## trinickel phosphide [I4̄]
DFT (PBEsol) results
conventional cell volume: 337.6 Å³
number of formula units Z: 8
volume per atom: 10.55 Å³

## HfCu₄Si₂ [P4₂/mnm]
DFT (r2SCAN) results
unit cell volume (14 atoms): 185.6 Å³